Simulation summary

tetragonal W₈Fe in #139; DFT-r2SCAN; average Bader volume of W: 16.0 Å^3; average Bader volume of Fe: 11.9 Å^3
tetragonal Ba₂CuGa₄Ge₃ in #115; DFT-r2SCAN; average Bader volume of Ba: 25.9 Å^3; average Bader volume of Cu: 18.9 Å^3; average Bader volume of Ga: 19.6 Å^3; average Bader volume of Ge: 24.2 Å^3
Sr2Mg3In in R-3m; DFT-r2SCAN; average Bader volume of Sr: 23.6 Å^3; average Bader volume of Mg: 26.8 Å^3; average Bader volume of In: 53.1 Å^3
cubic MgVFe₄ in #216; DFT-r2SCAN; average Bader volume of Mg: 5.5 Å^3; average Bader volume of V: 13.4 Å^3; average Bader volume of Fe: 15.4 Å^3
tetragonal La₂TlGe₂ in #127; DFT-r2SCAN; average Bader volume of La: 24.2 Å^3; average Bader volume of Tl: 32.8 Å^3; average Bader volume of Ge: 27.3 Å^3
triclinic Ni₃AlGe in #2; DFT-r2SCAN; average Bader volume of Ni: 13.0 Å^3; average Bader volume of Al: 5.8 Å^3; average Bader volume of Ge: 13.7 Å^3
UW3O11 in Pmma; r2SCAN+U; average Bader volume of U: 15.0 Å^3; average Bader volume of W: 9.0 Å^3; average Bader volume of O: 14.4 Å^3
γ-molybdenum monocarbide; DFT-r2SCAN; average Bader volume of Mo: 11.2 Å^3; average Bader volume of C: 9.5 Å^3
monoclinic C₁₁H₁₁NO₅Zn in #4; r2SCAN+rVV10; average Bader volume of N: 10.2 Å^3; average Bader volume of H: 5.7 Å^3; average Bader volume of Zn: 11.0 Å^3; average Bader volume of C: 8.9 Å^3; average Bader volume of O: 16.8 Å^3
orthorhombic NaMnAsO₄ in #62; r2SCAN+U; average Bader volume of Na: 8.2 Å^3; average Bader volume of Mn: 10.8 Å^3; average Bader volume of As: 7.8 Å^3; average Bader volume of O: 15.7 Å^3
tetragonal Nb₅P₄ in #87; DFT-r2SCAN; average Bader volume of Nb: 14.3 Å^3; average Bader volume of P: 22.4 Å^3
monoclinic La₆AlTe₅ in #12; r2SCAN+rVV10; average Bader volume of La: 25.3 Å^3; average Bader volume of Al: 39.5 Å^3; average Bader volume of Te: 43.0 Å^3
sodium cyanide phase III; DFT-r2SCAN; average Bader volume of Na: 9.1 Å^3; average Bader volume of C: 16.4 Å^3; average Bader volume of N: 21.7 Å^3
rhombohedral BaAuAl₂ in #166; DFT-r2SCAN; average Bader volume of Ba: 31.3 Å^3; average Bader volume of Au: 40.2 Å^3; average Bader volume of Al: 16.5 Å^3
tetragonal La₂IrCu in #123; DFT-r2SCAN; average Bader volume of La: 21.8 Å^3; average Bader volume of Ir: 27.5 Å^3; average Bader volume of Cu: 24.1 Å^3
hexagonal SrPuN₂ in #194; DFT-r2SCAN; average Bader volume of Sr: 17.6 Å^3; average Bader volume of Pu: 17.3 Å^3; average Bader volume of N: 15.5 Å^3
FePd3Pt4 in I4/mmm; DFT-r2SCAN; average Bader volume of Fe: 9.6 Å^3; average Bader volume of Pd: 14.2 Å^3; average Bader volume of Pt: 16.7 Å^3
monoclinic SrCoNbO₅ in #15; r2SCAN+U; average Bader volume of Sr: 16.9 Å^3; average Bader volume of Co: 9.9 Å^3; average Bader volume of Nb: 8.8 Å^3; average Bader volume of O: 14.6 Å^3
tetragonal Na₅CoO₂S in #123; DFT-r2SCAN; average Bader volume of Na: 9.8 Å^3; average Bader volume of Co: 35.2 Å^3; average Bader volume of O: 18.1 Å^3; average Bader volume of S: 45.3 Å^3
hexagonal Tl₂HfSi₃O₉ in #176; DFT-r2SCAN; average Bader volume of Tl: 28.5 Å^3; average Bader volume of Hf: 9.8 Å^3; average Bader volume of Si: 2.8 Å^3; average Bader volume of O: 15.8 Å^3
monoclinic Y₃NiGe₃ in #12; DFT-r2SCAN; average Bader volume of Y: 16.4 Å^3; average Bader volume of Ni: 16.9 Å^3; average Bader volume of Ge: 26.1 Å^3
rhombohedral Fe₅Sn(PO₄)₆ in #146; r2SCAN+U; average Bader volume of Fe: 8.4 Å^3; average Bader volume of Sn: 9.4 Å^3; average Bader volume of P: 2.8 Å^3; average Bader volume of O: 15.2 Å^3
hexagonal Nd₃BeCrS₇ in #173; DFT-r2SCAN; average Bader volume of Nd: 18.9 Å^3; average Bader volume of Be: 2.0 Å^3; average Bader volume of Cr: 9.5 Å^3; average Bader volume of S: 27.0 Å^3
monoclinic Zr₂Ti₃Ni₄ in #14; DFT-r2SCAN; average Bader volume of Zr: 14.7 Å^3; average Bader volume of Ti: 11.0 Å^3; average Bader volume of Ni: 19.0 Å^3